Computed values

* Sc4Ti2N3S3 (C2/c): DFT (r2SCAN) mean Bader charge on scandium atoms 1.71 e, mean Bader charge on titanium atoms 1.62 e, mean Bader charge on nitrogen atoms -1.96 e, mean Bader charge on sulfur atoms -1.39 e
* CaSbF5 (Pbcm): DFT (r2SCAN) mean Bader charge on calcium atoms 1.73 e, mean Bader charge on antimony atoms 2.24 e, mean Bader charge on fluorine atoms -0.79 e
* Sc4GaPSe2 (P2/m): DFT (r2SCAN) mean Bader charge on scandium atoms 1.61 e, mean Bader charge on gallium atoms -1.74 e, mean Bader charge on phosphorus atoms -1.87 e, mean Bader charge on selenium atoms -1.42 e
* KNaFeO3 (C2/c): r2SCAN+U mean Bader charge on potassium atoms 0.83 e, mean Bader charge on sodium atoms 0.87 e, mean Bader charge on iron atoms 1.85 e, mean Bader charge on oxygen atoms -1.18 e
* SrMnSi4O10 (P4/ncc): r2SCAN+U mean Bader charge on strontium atoms 1.69 e, mean Bader charge on manganese atoms 1.56 e, mean Bader charge on silicon atoms 3.35 e, mean Bader charge on oxygen atoms -1.66 e
* Sc2CuSi (P21/m): DFT (r2SCAN) mean Bader charge on scandium atoms 1.50 e, mean Bader charge on copper atoms -1.29 e, mean Bader charge on silicon atoms -1.72 e
* YScGe2 (Pmc21): DFT (r2SCAN) mean Bader charge on yttrium atoms 1.53 e, mean Bader charge on scandium atoms 1.45 e, mean Bader charge on germanium atoms -1.49 e
* Sc6GeS4 (Cmcm): DFT (r2SCAN) mean Bader charge on scandium atoms 1.48 e, mean Bader charge on germanium atoms -2.20 e, mean Bader charge on sulfur atoms -1.66 e